Q: What does r²SCAN give for Zr2V2O9 (Cmce)?
A: The unit-cell volume is 761.8 Å³ and the number of formula units Z is 4.

Q: What does PET-MAD-S 1.6 (machine-learned potential) give for Ta2Nb2CN (P3m1)?
A: The unit-cell volume (Z = 1) is 82.61 Å³.

Task: estimate the HISS result for V2O (P-3m1, No. 164).
Answer: unit-cell volume (3 atoms) 30.37 Å³ and volume per atom 10.12 Å³

Task: estimate the r2SCAN+rVV10 result for Hf2SnPtSe8 (P3m1, No. 156).
Answer: unit-cell volume (12 atoms) 295.0 Å³ and volume per atom 24.58 Å³

Q: What does r²SCAN give for Au7Ga3Sn (C2/m, No. 12)?
A: The unit-cell volume (Z = 2) is 424.4 Å³.

Task: estimate the GGA-PBE result for Cu (Fm-3m).
Answer: unit-cell volume (4 atoms) 47.70 Å³

Q: What does PET-OMat-S+D3(BJ) (machine-learned potential) give for SrGaSb (P3m1, No. 156)?
A: The unit-cell volume is 86.02 Å³ and the number of formula units Z is 1.

Task: estimate the r2SCAN+rVV10 result for Au2ReCl6 (C2/m, No. 12).
Answer: unit-cell volume (Z = 2) 439.9 Å³

Q: What does PET-OMAD-S (machine-learned potential) give for Pb2Ge3HgTe6 (C2/m, No. 12)?
A: The unit-cell volume is 681.9 Å³ and the number of atoms in the cell is 24.

Q: What does BEEF-vdW give for ReCl6 (P-31m, No. 162)?
A: The unit-cell volume (7 atoms) is 199.8 Å³.

Task: estimate the r²SCAN result for Ba3As2S8 (P-3m1, No. 164).
Answer: unit-cell volume (13 atoms) 351.6 Å³

Task: estimate the GGA-PBE result for fcc In.
Answer: unit-cell volume 109.1 Å³ and number of atoms in the cell 4